{"compound": "Zr7N8", "space_group": "P-1", "method": "r²SCAN+rVV10", "width of the clear window above the lowest plasmon [eV]": 0.00, "width of the hyperbolic range of photon energy [eV]": 0.00, "chroma C*": 44, "lightness L*": 68, "redness a*": 22, "yellowness b*": 39}